crystal	space group	functional	remark	result
trigonal SnAl2Rh2	P-3m1, #164	r2SCAN	-	cell volume 83.63 Å³; number of atoms in the cell 5
tetragonal BiNbHf2	P4/mmm, #123	AM05	-	conventional cell volume (4 atoms) 84.32 Å³; volume per atom 21.08 Å³
Li3CuO2	Ibam	r2SCAN	-	cell volume V (24 atoms) 219.8 Å³
tetragonal Ag6Ba2As5	I4/mmm, #139	r2SCAN	-	unit cell volume 591.5 Å³; number of formula units Z 2
cubic RuVLiSi	F-43m, #216	r2SCAN0	-	unit cell volume (16 atoms) 193.2 Å³; volume per atom 12.08 Å³
rock salt SrTe	Fm-3m, #225	LDA	-	volume of the unit cell (8 atoms) 277.9 Å³
orthorhombic MoLaSr2O5N	Cmc2_1, #36	r2SCAN	-	unit cell volume (Z = 4) 682.0 Å³
Sr2Pd2Sn	C2/c	r2SCAN+rVV10	-	unit-cell volume 502.0 Å³; number of atoms in the cell 20
GaMoTe2	P-1	r2SCAN+rVV10	-	conventional cell volume (72 atoms) 2406 Å³
orthorhombic SnCu2Tl2S4	Ibam, #72	r2SCAN	-	conventional cell volume (36 atoms) 828.4 Å³
cubic Au4AgZr	F-43m, #216	r2SCAN	-	cell volume (Z = 4) 449.9 Å³; volume per atom 18.75 Å³
CaBiH	P4/nmm	r2SCAN	-	cell volume 146.5 Å³; number of atoms in the cell 6; volume per atom 24.42 Å³
monoclinic GaAlY4Si4	C2/m, #12	AM05	-	cell volume V 395.5 Å³; number of formula units Z 2
demicheleite-(Cl) (BiSCl)	-	r2SCAN+D3(BJ)	-	unit cell volume (12 atoms) 309.0 Å³
HgCdSeS	R3m	r2SCAN+rVV10	-	volume of the unit cell (hexagonal axes) 323.5 Å³; number of atoms in the cell 12
rhombohedral NiPt2CoSi2	R3m, #160	SevenNet-0 (machine-learned potential)	doubtful: it relaxed to a cell whose proportions differ from the given one's by over 8%	cell volume V (hexagonal axes) 250.2 Å³; number of formula units Z 3; volume per atom 13.90 Å³